| Formula | Symmetry | Theory | Field gradient Vzz at Cl [10²¹ V/m²] | Asymmetry η of the gradient at Cl | Quadrupole resonance frequency of ³⁵Cl [MHz] | Quadrupole coupling of ³⁵Cl [MHz] |
|---|---|---|---|---|---|---|
| HgCl₄ | #87 | r2SCAN+rVV10 | 32.42 | 0.19 | 32.22 | 64.05 |
| selenium(I) chloride | #14 | r2SCAN+D4 | 31.37 | 0.04 | 31.00 | 61.97 |